Computed values

Ta₂MnRu₃ [P4/mmm] by r2SCAN meta-GGA => energy above hull (E_hull) 0.0 meV atom⁻¹, cohesive energy per atom 6.77 eV per atom, density of states at the Fermi level 0.31 per eV per atom, bare electronic specific heat coefficient γ 4.32 mJ/(mol K²), density 13.05 g/cm3, SOC-corrected formation energy -0.435 eV per atom
Zr₆RuAs₂ [P6̄2m] by r2SCAN meta-GGA => energy above hull (E_hull) 62 meV atom⁻¹, cohesive energy per atom 5.95 eV per atom, density of states at the Fermi level 1.07 per eV per atom, bare electronic specific heat coefficient γ 22.77 mJ/(mol K²), density 7.40 g/cm3
VPd₂Cu [P4/mmm] by PBEsol+DMFT => coefficient of the T-linear term in the electronic heat capacity 12.760 mJ/(mol K²)
ScTi2Zn3 [P4/mmm] by r2SCAN meta-GGA => energy above hull (E_hull) 30 meV atom⁻¹, cohesive energy per atom 3.25 eV per atom, density of states at the Fermi level 0.42 per eV per atom, bare electronic specific heat coefficient γ 5.94 mJ/(mol K²), density 5.70 g/cm3